PET-OMat-S (machine-learned potential) gives aluminum telluride (space group R3, rhombohedral) a unit cell volume (hexagonal axes) of 989.1 Å³ and a number of formula units Z of 6. r²SCAN+rVV10 gives NaTlS3 (space group Cmc21, orthorhombic) a volume of the unit cell of 484.6 Å³ and a number of formula units Z of 4. PBE gives YZr2Ni3Al3 (space group Ima2, orthorhombic) a unit cell volume (36 atoms) of 603.6 Å³. rev-vdW-DF2 gives GaAl2Se3 (space group C2/m, monoclinic) a cell volume of 603.3 Å³ and a number of formula units Z of 4.